Compound	Symmetry	Method	Result
SrGa2B2O7	Cmcm	r2SCAN meta-GGA	electron occupation of the 2p subshell per oxygen atom 5.0; occupied O 2p band center relative to the valence band maximum -2.26 eV
Ca2Sn2Bi	P4/mbm	r2SCAN+rVV10	electron occupation of the 5s subshell per tin atom 1.6; centre of gravity of the occupied Sn 5s states with respect to the Fermi energy -7.26 eV; electron occupation of the 5p subshell per tin atom 3.4; centre of gravity of the occupied Sn 5p states with respect to the Fermi energy -2.19 eV; electron occupation of the 6s subshell per bismuth atom 1.9; centre of gravity of the occupied Bi 6s states with respect to the Fermi energy -10.91 eV
PdAs3	Im-3	r2SCAN meta-GGA	electron occupation of the 4d subshell per palladium atom 9.0; centre of gravity of the occupied Pd 4d states with respect to the Fermi energy -4.19 eV; electron occupation of the 4s subshell per arsenic atom 1.7; centre of gravity of the occupied As 4s states with respect to the Fermi energy -11.37 eV; electron occupation of the 4p subshell per arsenic atom 3.3; centre of gravity of the occupied As 4p states with respect to the Fermi energy -4.05 eV
cotunnite-type europium dichloride	-	r2SCAN+rVV10	electron occupation of the 5d subshell per europium atom 0.9; occupied Eu 5d band center relative to the valence band maximum -5.77 eV; electron occupation of the 4f subshell per europium atom 7.0; occupied Eu 4f band center relative to the valence band maximum -0.10 eV; electron occupation of the 3p subshell per chlorine atom 5.4; occupied Cl 3p band center relative to the valence band maximum -5.35 eV
Rb2NaAl6F21	C2	r2SCAN meta-GGA	electron occupation of the 4p subshell per rubidium atom 6.0; occupied Rb 4p band center relative to the valence band maximum -6.42 eV; electron occupation of the 3p subshell per aluminum atom 0.5; occupied Al 3p band center relative to the valence band maximum -3.68 eV; electron occupation of the 2p subshell per fluorine atom 5.7; occupied F 2p band center relative to the valence band maximum -1.95 eV
AgZn2GaSe4	Pm	r2SCAN meta-GGA	electron occupation of the 4d subshell per silver atom 9.8; centre of gravity of the occupied Ag 4d states with respect to the Fermi energy -3.66 eV; electron occupation of the 3d subshell per zinc atom 10; centre of gravity of the occupied Zn 3d states with respect to the Fermi energy -7.41 eV; electron occupation of the 4s subshell per gallium atom 1.1; centre of gravity of the occupied Ga 4s states with respect to the Fermi energy -8.15 eV
NH4ZnBP2O8	P-1	r2SCAN meta-GGA	electron occupation of the 2p subshell per nitrogen atom 4.2; occupied N 2p band center relative to the valence band maximum -6.85 eV; electron occupation of the 1s subshell per hydrogen atom 0.4; occupied H 1s band center relative to the valence band maximum -6.95 eV; electron occupation of the 3d subshell per zinc atom 9.9; occupied Zn 3d band center relative to the valence band maximum -3.56 eV
CaRh3Zn2	P6/mmm	r2SCAN meta-GGA	electron occupation of the 4d subshell per rhodium atom 8.6; centre of gravity of the occupied Rh 4d states with respect to the Fermi energy -1.89 eV; electron occupation of the 3d subshell per zinc atom 10; centre of gravity of the occupied Zn 3d states with respect to the Fermi energy -6.95 eV
Ca3Al2Sn2	Immm	r2SCAN meta-GGA	electron occupation of the 3p subshell per aluminum atom 2.7; centre of gravity of the occupied Al 3p states with respect to the Fermi energy -2.69 eV; electron occupation of the 5s subshell per tin atom 1.5; centre of gravity of the occupied Sn 5s states with respect to the Fermi energy -7.61 eV; electron occupation of the 5p subshell per tin atom 3.7; centre of gravity of the occupied Sn 5p states with respect to the Fermi energy -2.18 eV
YbCuPb	P63/mmc	r2SCAN meta-GGA	electron occupation of the 6s subshell per lead atom 1.4; centre of gravity of the occupied Pb 6s states with respect to the Fermi energy -9.15 eV; electron occupation of the 6p subshell per lead atom 3.1; centre of gravity of the occupied Pb 6p states with respect to the Fermi energy -2.38 eV
LaMgCuAg	F-43m	r2SCAN meta-GGA	electron occupation of the 5d subshell per lanthanum atom 2.9; centre of gravity of the occupied La 5d states with respect to the Fermi energy -1.78 eV; electron occupation of the 4f subshell per lanthanum atom 0.1; centre of gravity of the occupied La 4f states with respect to the Fermi energy -1.98 eV; electron occupation of the 3d subshell per copper atom 9.7; centre of gravity of the occupied Cu 3d states with respect to the Fermi energy -2.74 eV
Ca2Ni3Ge2	Pmma	r2SCAN meta-GGA	electron occupation of the 3d subshell per nickel atom 9.0; centre of gravity of the occupied Ni 3d states with respect to the Fermi energy -1.89 eV; electron occupation of the 4s subshell per germanium atom 1.6; centre of gravity of the occupied Ge 4s states with respect to the Fermi energy -9.07 eV; electron occupation of the 4p subshell per germanium atom 3.6; centre of gravity of the occupied Ge 4p states with respect to the Fermi energy -3.06 eV
La(CN2)Cl	P21/m	r2SCAN meta-GGA	electron occupation of the 2p subshell per nitrogen atom 3.8; occupied N 2p band center relative to the valence band maximum -2.82 eV; electron occupation of the 3p subshell per chlorine atom 5.4; occupied Cl 3p band center relative to the valence band maximum -2.45 eV
Y6PtIn2	P-62m	r2SCAN meta-GGA	electron occupation of the 4d subshell per yttrium atom 2.0; centre of gravity of the occupied Y 4d states with respect to the Fermi energy -1.48 eV; electron occupation of the 5d subshell per platinum atom 8.9; centre of gravity of the occupied Pt 5d states with respect to the Fermi energy -3.66 eV; electron occupation of the 5s subshell per indium atom 1.2; centre of gravity of the occupied In 5s states with respect to the Fermi energy -5.51 eV
Cs2NaAcCl6	P21/c	r2SCAN+rVV10	electron occupation of the 5p subshell per cesium atom 6.0; occupied Cs 5p band center relative to the valence band maximum -5.71 eV; electron occupation of the 6d subshell per actinium atom 1.6; electron occupation of the 5f subshell per actinium atom 0.5; occupied Ac 5f band center relative to the valence band maximum -0.72 eV; electron occupation of the 3p subshell per chlorine atom 5.6
V5Cr4Fe	P4/mmm	r2SCAN meta-GGA	electron occupation of the 3d subshell per vanadium atom 3.9; centre of gravity of the occupied V 3d states with respect to the Fermi energy -1.70 eV; electron occupation of the 3d subshell per chromium atom 5.2; centre of gravity of the occupied Cr 3d states with respect to the Fermi energy -1.64 eV; electron occupation of the 3d subshell per iron atom 6.8; centre of gravity of the occupied Fe 3d states with respect to the Fermi energy -2.75 eV
La3Pd2Au3	Cmcm	r2SCAN meta-GGA	electron occupation of the 5d subshell per lanthanum atom 2.1; centre of gravity of the occupied La 5d states with respect to the Fermi energy -2.56 eV; electron occupation of the 4f subshell per lanthanum atom 0.2; centre of gravity of the occupied La 4f states with respect to the Fermi energy -2.52 eV; electron occupation of the 4d subshell per palladium atom 9.3; centre of gravity of the occupied Pd 4d states with respect to the Fermi energy -3.08 eV
Bi2ZnF11	Ibam	r2SCAN meta-GGA	electron occupation of the 6s subshell per bismuth atom 1.2; centre of gravity of the occupied Bi 6s states with respect to the Fermi energy -9.13 eV; electron occupation of the 6p subshell per bismuth atom 0.8; centre of gravity of the occupied Bi 6p states with respect to the Fermi energy -5.47 eV; electron occupation of the 3d subshell per zinc atom 9.9; centre of gravity of the occupied Zn 3d states with respect to the Fermi energy -4.70 eV
ScHf5N3	C2/m	r2SCAN meta-GGA	electron occupation of the 3d subshell per scandium atom 1.8; centre of gravity of the occupied Sc 3d states with respect to the Fermi energy -1.99 eV; electron occupation of the 5d subshell per hafnium atom 2.8; centre of gravity of the occupied Hf 5d states with respect to the Fermi energy -2.30 eV; electron occupation of the 2p subshell per nitrogen atom 4.1; centre of gravity of the occupied N 2p states with respect to the Fermi energy -5.09 eV
ScMnIn5	P4/mmm	r2SCAN meta-GGA	electron occupation of the 5p subshell per indium atom 2.1; centre of gravity of the occupied In 5p states with respect to the Fermi energy -3.42 eV
MnAl12	Im-3	r2SCAN meta-GGA	electron occupation of the 3d subshell per manganese atom 6.1; centre of gravity of the occupied Mn 3d states with respect to the Fermi energy -2.07 eV; electron occupation of the 3p subshell per aluminum atom 2.1; centre of gravity of the occupied Al 3p states with respect to the Fermi energy -4.17 eV
LaMg2N2	P-3m1	r2SCAN meta-GGA	electron occupation of the 5d subshell per lanthanum atom 2.0; centre of gravity of the occupied La 5d states with respect to the Fermi energy -2.52 eV; electron occupation of the 4f subshell per lanthanum atom 0.2; centre of gravity of the occupied La 4f states with respect to the Fermi energy -2.52 eV; electron occupation of the 2p subshell per nitrogen atom 4.6; centre of gravity of the occupied N 2p states with respect to the Fermi energy -3.44 eV
NaZn2InCl6	C2/c	r2SCAN+rVV10	electron occupation of the 3d subshell per zinc atom 10; occupied Zn 3d band center relative to the valence band maximum -6.47 eV; electron occupation of the 5s subshell per indium atom 1.9; occupied In 5s band center relative to the valence band maximum -1.80 eV; electron occupation of the 5p subshell per indium atom 0.8; electron occupation of the 3p subshell per chlorine atom 5.6
Ti2Pt3Al	Cmmm	r2SCAN meta-GGA	electron occupation of the 3d subshell per titanium atom 2.9; centre of gravity of the occupied Ti 3d states with respect to the Fermi energy -2.47 eV; electron occupation of the 5d subshell per platinum atom 8.9; centre of gravity of the occupied Pt 5d states with respect to the Fermi energy -4.50 eV; electron occupation of the 3p subshell per aluminum atom 2.4; centre of gravity of the occupied Al 3p states with respect to the Fermi energy -4.95 eV
Y3CuSn3	C2/m	r2SCAN meta-GGA	electron occupation of the 5p subshell per tin atom 3.1; centre of gravity of the occupied Sn 5p states with respect to the Fermi energy -2.60 eV
YScCr2B8	P2/m	r2SCAN meta-GGA	electron occupation of the 4d subshell per yttrium atom 2.1; centre of gravity of the occupied Y 4d states with respect to the Fermi energy -4.09 eV; electron occupation of the 3d subshell per scandium atom 1.7; centre of gravity of the occupied Sc 3d states with respect to the Fermi energy -3.24 eV; electron occupation of the 3d subshell per chromium atom 5.0; centre of gravity of the occupied Cr 3d states with respect to the Fermi energy -2.67 eV
Hf6Ru7Ga16	Fm-3m	r2SCAN meta-GGA	electron occupation of the 4p subshell per gallium atom 2.1; centre of gravity of the occupied Ga 4p states with respect to the Fermi energy -3.89 eV
Sr2Cu6Zn3	R-3c	r2SCAN meta-GGA	electron occupation of the 3d subshell per copper atom 9.8; centre of gravity of the occupied Cu 3d states with respect to the Fermi energy -2.99 eV; electron occupation of the 3d subshell per zinc atom 10; centre of gravity of the occupied Zn 3d states with respect to the Fermi energy -7.52 eV
CuAg8Zn2	C2/m	r2SCAN meta-GGA	electron occupation of the 3d subshell per copper atom 9.8; centre of gravity of the occupied Cu 3d states with respect to the Fermi energy -2.37 eV; electron occupation of the 4d subshell per silver atom 9.9; centre of gravity of the occupied Ag 4d states with respect to the Fermi energy -4.99 eV; electron occupation of the 3d subshell per zinc atom 10; centre of gravity of the occupied Zn 3d states with respect to the Fermi energy -7.73 eV
K2Na3InCl6	C2/m	r2SCAN+rVV10	electron occupation of the 3p subshell per potassium atom 6.0; occupied K 3p band center relative to the valence band maximum -12.72 eV; electron occupation of the 5s subshell per indium atom 1.9; occupied In 5s band center relative to the valence band maximum -2.13 eV; electron occupation of the 5p subshell per indium atom 0.8; electron occupation of the 3p subshell per chlorine atom 5.7
YCo4Al8	I4/mmm	r2SCAN meta-GGA	electron occupation of the 4d subshell per yttrium atom 2.5; centre of gravity of the occupied Y 4d states with respect to the Fermi energy -2.68 eV; electron occupation of the 3d subshell per cobalt atom 8.0; centre of gravity of the occupied Co 3d states with respect to the Fermi energy -2.08 eV; electron occupation of the 3p subshell per aluminum atom 2.3; centre of gravity of the occupied Al 3p states with respect to the Fermi energy -4.00 eV
LiLa2NbO6	P21/c	r2SCAN meta-GGA	electron occupation of the 2p subshell per oxygen atom 4.8; occupied O 2p band center relative to the valence band maximum -1.60 eV